{"formula": "HgAlSiSb3", "sg": "P3m1", "xc": "r²SCAN+rVV10", "calculated density [g/cm³]": 6.21, "energy relative to competing phases [meV per atom]": 67, "atomization energy per atom [eV per atom]": 2.96, "electronic DOS g(EF) [per eV per atom]": 0.14}
{"formula": "Rb2NbO3", "sg": "C2/m", "xc": "DFT-r2SCAN", "calculated direct gap Eg^dir [eV]": 0.52}
{"formula": "amorphous In22.6Sn11.9Zn3.8O61.6", "xc": "r²SCAN+rVV10", "remark": "a learned potential made the glass", "ε∞": 4.42, "zero-frequency dielectric constant": 16.8}
{"formula": "monoclinic AuHgTl2Cl6", "sg": "C2/m", "xc": "r²SCAN+rVV10", "convex hull distance ΔE_hull [meV per atom]": 45, "atomization energy per atom [eV per atom]": 2.58, "calculated density [g/cm³]": 6.00, "formation energy with SOC [eV per atom]": -0.827}
{"formula": "tetragonal NbTiSb", "sg": "I4/mmm", "xc": "DFT-r2SCAN", "elastic shear modulus [GPa]": 39.5, "Young's modulus E [GPa]": 106, "lateral contraction ratio ν": 0.34, "calculated density [g/cm³]": 7.40, "K [GPa]": 107, "universal anisotropy factor AU": 4.9}
{"formula": "monoclinic Sc4BBr3Cl2", "sg": "C2/m", "xc": "DFT-r2SCAN", "calculated Eg [eV]": 0.00}
{"formula": "defect chalcopyrite Al2HgTe4", "case": "mobile electrons", "xc": "r²SCAN+SOC", "Seebeck coefficient at 900 K and a carrier concentration of 1e+18 cm⁻³ [μV K⁻¹]": -592, "Seebeck coefficient at 900 K and a carrier concentration of 1e+19 cm⁻³ [μV K⁻¹]": -395, "Seebeck coefficient at 900 K and a carrier concentration of 1e+20 cm⁻³ [μV K⁻¹]": -209, "Seebeck coefficient at 900 K and a carrier concentration of 1e+21 cm⁻³ [μV K⁻¹]": -71}
{"formula": "BaIn2As", "sg": "P4mm", "xc": "r²SCAN+rVV10", "ħω_p (intraband, unscreened) [eV]": 3.24, "lowest bare plasma energy over all polarisations [eV]": 0.88, "position of the lowest plasmon resonance [eV]": 11.02, "onset of interband transitions [eV]": 0.62, "total solar absorptance of an opaque surface [%]": 53, "T_vis of a 10 nm film [%]": 26}
{"formula": "tetragonal IrTi2", "sg": "I4/mcm", "xc": "AM05", "lowest zone-centre optic mode frequency (negative when imaginary) [cm^-1]": 68.47}
{"formula": "delafossite AgScO2", "sg": "R-3m", "case": "O vacancy", "xc": "DD-RSH-CAM", "remark": "further charges may be stable", "double donor level (+2/+1) above Ev [eV]": 1.48, "double donor level (+2/+1) below Ec [eV]": 2.76, "donor level (+1/0) above Ev [eV]": 2.26, "donor level (+1/0) below Ec [eV]": 1.98}
{"formula": "orthorhombic Bi2ScSr2", "sg": "Ibam", "xc": "r²SCAN+rVV10", "Sc spin moment magnitude (with SOC) [μ_B]": 0.59}
{"formula": "orthorhombic GaZn2AuCa", "sg": "Imm2", "xc": "DFT-r2SCAN", "elastic shear modulus [GPa]": 20.8, "Young's modulus E [GPa]": 57.0, "lateral contraction ratio ν": 0.37, "calculated density [g/cm³]": 7.49, "K [GPa]": 71.3, "universal anisotropy factor AU": 0.48}
{"formula": "crystalline MoAlN2/a-HfO2 interface", "xc": "r²SCAN with HSE06 band edges", "remark": "a learned potential made the glass; doubtful", "p-SBH [eV]": 4.357}
{"formula": "orthorhombic Sr2CuO3 (distrontium cuprate)", "sg": "Immm", "case": "Cl at the O position (next to 2 Cu), site fraction 1/15", "xc": "DFT-HSE06", "remark": "doubtful: the cells may be in different spin or electronic states, so their differences needn't come from the stated change", "electronic density of states near the Fermi level (within about 0.4 eV) [states/eV per atom]": 0.024}
{"formula": "trigonal NiTaP8", "sg": "P-31c", "xc": "DFT-r2SCAN", "ρλ figure of merit along the worst transport axis [×10⁻¹⁶ Ω m²]": 25.0}
{"formula": "HgPb2Br4", "sg": "C2/m", "case": "neutral Br-on-Hg antisite, 35-atom cell, from the pure elements", "xc": "DFT-HSE06", "remark": "doubtful: it includes the strain energy of another functional's geometry", "formation energy [eV]": 0.61}